Calculated properties

| Compound | Space group | System | Method | Remark | Result |
|---|---|---|---|---|---|
| NiPd$_{2}$Pt$_{2}$ | No. 139 | - | r2SCAN | - | V$_{zz}$ at the Ni nucleus 1.51 ×10²¹ V/m²; asymmetry parameter η of the Ni EFG tensor 0.00; unsigned quadrupole coupling constant (QCC) of Ni 5.93 MHz; highest nuclear quadrupole resonance frequency of nickel 2.96 MHz; V$_{zz}$ at the Pd nucleus -0.99 ×10²¹ V/m²; asymmetry parameter η of the Pd EFG tensor 0.00 |
| marcasite iron(II) disulfide | - | at 600 K | r2SCAN | - | lattice heat conductivity 27 W/m-K; lattice thermal conductivity without isotope scattering 28 W/m-K; phonon thermal conductivity κ$_{ph}$ in grains of size 100 nm 20 W/m-K; phonon thermal diffusivity D$_{ph}$ 9.1 mm²/s; C$_{V}$ 2.92 MJ/(m³ K); anharmonic phonon line width in % of frequency (heat-capacity-weighted average) 0.43 |
| LaNi2Si | P63/mmc | - | r2SCAN | - | ε$_{2}$^inter(3 eV) 11; ε$_{2}$^inter(5 eV) 7.4 |
| Pr$_{2}$Ni$_{5}$B$_{4}$ | No. 12 | - | r2SCAN | - | enthalpy of formation -0.47 eV/atom |
| scandium vanadate | No. 63 | F$_{\mathrm{O}}$, site 8f at 0 0.24 0.04 | r2SCAN with HSE06 band edges | further charges may be stable | 300 K emission peak width (FWHM) for capture of a VBM hole by the 0 charge state 0.76 eV |
| La$_{6}$MgTe$_{8}$ | No. 225 | - | r2SCAN+rVV10 | - | ε$_{2}$^inter(3 eV) 4.1; ε$_{2}$^inter(5 eV) 9.1 |
| Na$_{4}$Bi$_{3}$InS$_{8}$ | No. 166 | - | r2SCAN | - | effective hole mass parallel to the ab plane 1.4 m_0; m*$_{h}$,∥c 6.0 m_0 |
| LaMg$_{3}$Sb$_{3}$ | No. 148 | - | HSE06 + SOC | - | intrinsic S at 600 K 120 uV/K; intrinsic S at 900 K 75 uV/K |
| CaRh$_{2}$Sb$_{2}$ | No. 12 | - | r2SCAN | - | unscreened free-carrier plasma energy ħω_p 3.94 eV; minimum unscreened plasma energy over polarizations 3.25 eV; position of the lowest plasmon resonance 13.79 eV; solar absorptance α$_{s}$ (opaque) 50 %; T$_{vis}$ of a 10 nm film 30 %; bandwidth of hyperbolic dispersion 0.00 eV |
| YFeSi$_{2}$ | No. 11 | - | r2SCAN | - | plasma energy ħω_p 2.95 eV; r.m.s. Fermi speed 3.81 ×10⁵ m/s; ρ·λ 23.3 ×10⁻¹⁶ Ω m²; min. plasma freq. 2.07 eV; largest principal plasma frequency 3.47 eV; resistivity scaling figure of merit ρλ for the best axis 16.6 ×10⁻¹⁶ Ω m² |
| LaScZn$_{2}$ | No. 123 | - | r2SCAN | - | unsigned quadrupole coupling constant (QCC) of Sc 11.6 MHz; highest nuclear quadrupole resonance frequency of scandium 2.48 MHz; V$_{zz}$ at the Zn nucleus -1.68 ×10²¹ V/m²; asymmetry parameter η of the Zn EFG tensor 0.00; unsigned quadrupole coupling constant (QCC) of Zn 4.95 MHz; highest nuclear quadrupole resonance frequency of zinc 1.49 MHz |
| Gd$_{3}$Y$_{13}$O$_{24}$ | No. 5 | at 300 K | r2SCAN | - | 50% thermal conductivity accumulation frequency 57 1/cm; 90% thermal conductivity accumulation frequency 105 1/cm |
| Si$_{3}$C | No. 44 | - | LDA | doubtful: it includes the strain energy of another functional's geometry | enthalpy of formation 0.44 eV/atom |
| La2NiAuZn | P21/m | - | r2SCAN | - | unsigned quadrupole coupling constant (QCC) of Zn 8.28 MHz; highest nuclear quadrupole resonance frequency of zinc 2.45 MHz |
| BaLa$_{2}$ZnO$_{5}$ | No. 62 | - | HSE06 | - | calculated minimum direct energy gap 4.57 eV |
| SrAsO$_{3}$ | No. 1 | - | r2SCAN + SOC | - | SOC-induced valence-band spin splitting 6 meV; conduction-band spin splitting Δ$_{c}$ 0.00 meV; coefficient α of the linear-in-k spin splitting in the conduction band 0.06 eV Å |